Crystal; Symmetry; Method; Result
PbHf(BO3)2; R-3; r²SCAN; "volume of the conventional unit cell (hexagonal axes) 369.0 Å³; number of atoms in the cell 30; volume per atom 12.30 Å³"
WSSe; P-6m2; LDA; "cell volume 110.1 Å³; number of formula units Z 2"
ε-tantalum(III) nitride; P-62m; r²SCAN; "volume of the conventional unit cell 68.16 Å³; number of formula units Z 3; volume per atom 11.36 Å³"
Cd2GeSe4; I-42m; HSE06; cell volume (Z = 2) 406.4 Å³
KSrGd2Y3O5Cl6; Cm; HSE06; "cell volume V (36 atoms) 860.8 Å³; volume per atom 23.91 Å³"
MnThI6; R-3; r2SCAN+U; "unit cell volume (hexagonal axes) 1000 Å³; number of formula units Z 3; volume per atom 41.67 Å³"
Ni2PdSi2; P4/mbm; r²SCAN; cell volume (10 atoms) 119.0 Å³
MgHgS2; Cm; PBEsol; "unit cell volume 382.4 Å³; number of formula units Z 4"
Hf6RuRh; I4/mmm; PBEsol; volume of the unit cell (Z = 2) 303.1 Å³
Zn2SSe; P3m1; MACE-MPA-0 (machine-learned potential); "unit cell volume 88.03 Å³; number of formula units Z 1"
Y3Au4Ge2; C2/m; r²SCAN; "conventional cell volume 382.0 Å³; number of atoms in the cell 18"
Ag2O; Fm-3m; PBE+D3; "volume of the conventional unit cell (12 atoms) 187.0 Å³; volume per atom 15.59 Å³"
MgZr2As3Cl; P4/mmm; MACE-MPA-0 (machine-learned potential); unit-cell volume (7 atoms) 156.3 Å³
Li4ZnGa2; Cmcm; r²SCAN; volume of the unit cell (28 atoms) 411.6 Å³
rocksalt indium(II) selenide; Fm-3m; PBEsol; "unit cell volume 195.6 Å³; number of formula units Z 4"
Y2V2O7; Fd-3m; r²SCAN; cell volume V (88 atoms) 999.7 Å³